## NdLiOS in No. 129
PBEsol results
conventional cell volume (Z = 2): 127.7 Å³

## TlTa₂S₄ in No. 44
r2SCAN results
conventional cell volume (Z = 2): 317.8 Å³

## Pb₂HgSe₂Te in No. 8
WC results
conventional cell volume (12 atoms): 346.8 Å³

## Cs₃KAu₂AsP in No. 6
optB88-vdW results
conventional cell volume: 280.0 Å³
number of formula units Z: 1

## Y₃MgNi₂Bi₄ in No. 160
HSE06+D3 results
conventional cell volume (hexagonal axes): 718.5 Å³
number of formula units Z: 3

## PbSnO3 in R-3
HSE06+D3 results
conventional cell volume (hexagonal axes): 522.3 Å³
number of formula units Z: 6
volume per atom: 17.41 Å³

## Zn₂AsI in No. 33
r²SCAN+rVV10 results
conventional cell volume: 1286 Å³
number of formula units Z: 12

## B2 ScRh
r²SCAN+D3 results
conventional cell volume: 32.52 Å³
number of atoms in the cell: 2